Simulation summary

Sr2NbO4 (space group I4/mmm) was studied in PBEsol+DMFT, where its highest long-lived on-site d-electron moment in the paramagnetic (PM) phase equals 0.371 μB, its maximum short-time (τ = 0) d-shell moment equals 1.493 μB and its mass enhancement m*/m equals 1.422.

Within HSE06, monoclinic Cu2SrK2Cl6 (space group No. 12) is found to have a calculated electronic band gap of 4.07 eV.

Within r²SCAN, tetragonal PdNi3Cr3 (space group No. 123) is found to have a V/N of 12.4 Å³ per atom.

tetragonal Sn7Ir5 (space group No. 107) was studied in r²SCAN, where its ωp (E ∥ a) equals 2.9 eV and its plasma energy along the c axis equals 2.1 eV.

Within r²SCAN, cubic Sn2Fe (space group No. 225) is found to have a Re εr at 633 nm wavelength of 3.2 and an imaginary dielectric function ε2(633 nm) of 27.

hexagonal Ti4Cu3Li2Na3O12 (space group No. 189) was studied in r2SCAN+U (remark: without LO-TO splitting), where its highest Γ-point phonon frequency equals 745 cm⁻¹.

tetragonal CdNi6Nb (space group No. 123) was studied in PET-OMat-S (machine-learned potential), where its heat of formation equals -0.12 eV per atom.

ZrTi (space group P-6m2) (1 + 1 superlattice) was studied in r²SCAN, where its V/N equals 20.5 Å³ per atom.

rhombohedral Ga4Ag2PdBa (space group No. 166) was studied in r²SCAN, where its V/N equals 20.7 Å³ per atom.

cubic SnNi4Sc (space group No. 216) was studied in PBEsol+SOC, where its λep equals 0.39, its proportion of the total e-ph coupling strength λ carried by the three lowest-lying branches equals 43 %, its critical temperature for superconductivity equals 0.19 K, its anisotropic superconducting transition temperature equals 0.30 K, its superconducting transition temperature from the McMillan formula equals 0.22 K and its Allen-Dynes superconducting critical temperature equals 0.22 K.

Within r2SCAN+rVV10 with HSE06 band edges, Pca21 ZrO2(100) on Fm-3m Cs2PtCl6(100) is found to have an Ev(ZrO2) - Ev(Cs2PtCl6) of -0.896 eV and an Ec(ZrO2) - Ec(Cs2PtCl6) of 1.45 eV.

tetragonal Ga2Pt2NiMnTi2 (space group No. 115) was studied in r²SCAN (remark: metallic, and in good metals electrons carry most of the heat), where its K/μ equals 3.04, its longitudinal sound velocity equals 4.56 km s⁻¹, its transverse wave speed cT equals 2.18 km s⁻¹, its average sound velocity equals 2.45 km s⁻¹, its Debye characteristic temperature equals 301 K and its κL,min equals 0.84 W m-1 K-1.

Within r2SCAN+rVV10, tetragonal Sn2HgMgAs4 (space group No. 82) is found to have a C11 of 77.4 GPa, a C12 of 46.5 GPa, a C13 of 46.1 GPa, a C33 of 75.5 GPa, a C44 of 34.0 GPa and a C66 of 33.4 GPa.

trigonal SnAu2La2Ge (space group No. 156) was studied in r²SCAN, where its average Bader charge of La equals 1.62 e, its average Bader charge of Au equals -1.12 e, its average Bader charge of Sn equals -0.38 e and its average Bader charge of Ge equals -0.62 e.

Within r²SCAN, Sc2HfAl6 (space group P6/mmm) is found to have a N(EF) with SOC of 0.30 per eV per atom and a cohesive energy Ec including the spin-orbit interaction of 4.43 eV per atom.

Within r2SCAN+rVV10 shifted to the HSE06 gap, Rb4Ca3Br10 (space group I4/mmm) is found to have a long-wavelength refractive index of 1.69, an electronic dielectric constant of 2.84, a 589 nm refractive index of 1.71, a birefringence in the long-wavelength limit of 0.003, a birefringence (λ = 589 nm) of 0.003 and an Abbe number Vd of 34.

Within r²SCAN, rhombohedral Cr2S3 is found to have an rms vibrational amplitude of chromium along a single axis at T = 298 K of 0.073 angstrom and an rms vibrational amplitude of sulfur along a single axis at T = 298 K of 0.076 angstrom.

MgO2 (space group Pa-3) (at 300 K) was studied in r²SCAN, where its κ_lat equals 39 W m-1 K-1, its lattice contribution to thermal conductivity in the isotopically pure limit equals 42 W m-1 K-1, its κ_lat (grain size 100 nm) equals 25 W m-1 K-1, its thermal diffusivity of the lattice equals 13 mm²/s, its CV/V equals 3.14 MJ/(m³ K) and its heat-capacity-weighted anharmonic phonon linewidth as a percentage of frequency equals 0.77.

Within PET-OMAD-S (machine-learned potential), tetragonal GaKO2 (space group No. 122) is found to have a lowest q = 0 optical phonon frequency ν_opt (minus sign if imaginary) of 92.20 cm⁻¹.

Within r²SCAN, tetragonal SnTl2La (space group No. 123) is found to have a lightness in the CIE L*a*b* color space of 86, an a* of 0.00, a yellowness (b*) of 7 and a C*ab of 7.

The (001) surface of VRh2Zn (space group Pmmm) (ending in Rh over Rh and 2 V) was studied in r²SCAN, where its electron work function equals 4.39 eV.

Within HSE06+SOC, cubic AuSr2Sb (space group No. 225) is found to have an undoped Seebeck coefficient at 600 K of 78 uV/K and an undoped Seebeck coefficient at 900 K of 63 uV/K.

Within r²SCAN, tetragonal PdCoAs (space group No. 129) is found to have a g(EF) of 0.19 per eV per atom.

Within r2SCAN+rVV10, Ba5Hg2Sb4O2 (space group C2/m) is found to have a plasma energy ħω_p of 0.60 eV, an RMS Fermi velocity of 2.38 ×10⁵ m/s, a product of electrical resistivity ρ and carrier mean free path λ of 353 ×10⁻¹⁶ Ω m², a minimum plasma frequency of 0.31 eV, a largest intraband plasma frequency of 0.94 eV and a ρ × λ (best axis) of 156 ×10⁻¹⁶ Ω m².